First-principles data

- K2Cu2ThS4 (C2/m): DFT-r2SCAN elastic constant (C46) 0.3 GPa
- Tl9GdTe6 (I4/m, tetragonal): r2SCAN+rVV10 elastic constant (C11) 53.6 GPa, elastic constant (C12) 21.1 GPa, elastic constant (C13) 20.4 GPa, elastic constant (C33) 44.2 GPa, elastic constant (C44) 17.2 GPa, elastic constant (C66) 16.1 GPa
- HoIn3 (Pm-3m, cubic): DFT-r2SCAN elastic constant (C11) 96.0 GPa, elastic constant (C12) 45.8 GPa, elastic constant (C44) 28.6 GPa
- PdSnP (P21/c, monoclinic): DFT-r2SCAN elastic constant (C44) 77.9 GPa, elastic constant (C55) 79.4 GPa, elastic constant (C66) 34.2 GPa, elastic constant (C15) 5.4 GPa, elastic constant (C25) -1.8 GPa, elastic constant (C35) -7.4 GPa
- Mg2IrSn (P63/mmc, hexagonal): DFT-r2SCAN elastic constant (C11) 207 GPa, elastic constant (C12) 118 GPa, elastic constant (C13) 44.5 GPa, elastic constant (C33) 145 GPa, elastic constant (C44) 44.6 GPa
- NiCu4Ga (C2/m, monoclinic): DFT-r2SCAN elastic constant (C44) 83.4 GPa, elastic constant (C55) 51.7 GPa, elastic constant (C66) 79.6 GPa, elastic constant (C15) 35.7 GPa, elastic constant (C25) 1.7 GPa, elastic constant (C35) -43.9 GPa
- Ti3NiBi (P21/m, monoclinic): DFT-r2SCAN elastic constant (C44) 57.8 GPa, elastic constant (C55) 46.3 GPa, elastic constant (C66) 66.2 GPa, elastic constant (C15) 8.2 GPa, elastic constant (C25) 14.6 GPa, elastic constant (C35) -17.6 GPa
- BaMg2BiSb (P3m1, trigonal): r2SCAN+rVV10 and r2SCAN elastic constant (C11) 74.3 GPa, elastic constant (C12) 22.0 GPa, elastic constant (C13) 21.8 GPa, elastic constant (C33) 70.8 GPa, elastic constant (C44) 29.5 GPa, elastic constant (C14) 7.8 GPa